At the Kwant, on bands from HSE06 with spin-orbit coupling level, GaSbSe2Zn2 [Imm2] (donors: 5, acceptors: 5, bias: 0.3) shows a reverse tunneling current at VR = 0.3 V of 4.6 log₁₀ of A/cm², a zero-bias tunneling resistance of -4.6 log₁₀ of Ω cm² and a J_peak (forward tunnelling) of 3.1 log₁₀ of A/cm².